compound  symmetry  functional  remark  result
Cs2 Ge1 Se1 Te1  P21/m, monoclinic  DFT-PBEsol  without LO-TO splitting  highest-frequency Γ mode without LO–TO splitting 246 cm⁻¹
TiCrC2  P63/mmc  DFT (r2SCAN)  -  average volume of titanium atoms by Bader partitioning 7.5 Å3; average volume of chromium atoms by Bader partitioning 7.9 Å3; average volume of carbon atoms by Bader partitioning 10.5 Å3